Simulation summary

We ran PET-OMat-S (machine-learned potential) on LaZrP2 (R-3m) and found that its unit cell volume (hexagonal axes) is 268.0 Å³ and its number of atoms in the cell is 12. We ran r2SCAN+rVV10 on MoSSe (Cm) and found that its volume of the conventional unit cell is 233.1 Å³ and its number of atoms in the cell is 12. When normal spinel magnesium indium oxide is calculated with MACE-MPA-0 (machine-learned potential), the unit cell volume is 737.5 Å³ and the number of formula units Z is 8. We ran r2SCAN+rVV10 on HgSe (C2/c) and found that its unit cell volume is 642.5 Å³, its number of formula units Z is 12 and its volume per atom is 26.77 Å³. We ran r2SCAN+rVV10 on Sr2ZnWO6 (Fm-3m) and found that its unit cell volume (40 atoms) is 496.4 Å³. We ran DFT-PBEsol on ordered SnSe0.75S0.25 (Pm-3m) and found that its volume of the unit cell is 203.7 Å³ and its number of atoms in the cell is 8. We ran DFT-PBEsol on Ti3CoS6 (R-3) and found that its volume of the unit cell (hexagonal axes) is 467.4 Å³ and its number of formula units Z is 3. When CrSeCl (F-43m) is calculated with r2SCAN+rVV10, the unit cell volume (48 atoms) is 1037 Å³. We ran DFT-PBEsol on Ge2SeTe (Cm) and found that its volume of the conventional unit cell is 576.4 Å³ and its number of formula units Z is 6. When Pt2Al (Fm-3m) is calculated with DFT-r2SCAN, the volume of the conventional unit cell (12 atoms) is 192.8 Å³. When L21 Ni2MgSn is calculated with SevenNet-l3i5 (machine-learned potential), the cell volume (Z = 4) is 233.6 Å³. When YSc3GaN5 (R3m) is calculated with PET-MAD-S 1.6 (machine-learned potential), the cell volume V (hexagonal axes, 30 atoms) is 345.5 Å³.